DFT results

[r²SCAN] Bi2MoO6 (Pca21): magnetic moment per formula unit = 0.00 μB
[r2SCAN+rVV10] Dy2SbSe (Pmmn) (remark: 4f moments left out): magnetic moment per formula unit = 0.00 μB
[r²SCAN] BaV3Au (P4/nmm): magnetic moment per formula unit = 0.00 μB
[PBE+U] trigonal vanadium(II) bromide (VBr2) (P-3m1, no. 164) (remark: not the ground state): magnetic moment per formula unit = 3.0 μB
[r²SCAN] BaVSe4 (P-1) (remark: the magnetic order is undecided): magnetic moment per formula unit = 0.28 μB
[HSE] LiSnCl3 (R3c): magnetic moment per formula unit = 0.00 μB
[r²SCAN] tetragonal Ta2Co2Rh (P4/mbm, no. 127): magnetic moment per formula unit = 0.00 μB
[r²SCAN] monoclinic AlHfO3F (Pc, no. 7): magnetic moment per formula unit = 0.00 μB
[r²SCAN] Mg2Ag5 (C2/c): magnetic moment per formula unit = 0.00 μB
[r²SCAN] cubic Nb3Fe2Pd (Fd-3m, no. 227) (remark: the magnetic order is undecided): magnetic moment per formula unit = 3.51 μB
[r²SCAN] sulvanite-type copper tantalum selenide: magnetic moment per formula unit = 0.00 μB
[HSE] MoF3 (Pnma): magnetic moment per formula unit = 0.00 μB
[r²SCAN] L12 MgAg3: magnetic moment per formula unit = 0.00 μB
[r²SCAN] monoclinic SrEuMgNbO6 (Cm, no. 8): magnetic moment per formula unit = 6.0 μB
[r2SCAN+U] triclinic MgTi2O4 (P1, no. 1): magnetic moment per formula unit = 1.00 μB
[r²SCAN] orthorhombic strontium lutetium oxide (SrLu2O4) (Pnma, no. 62): magnetic moment per formula unit = 0.00 μB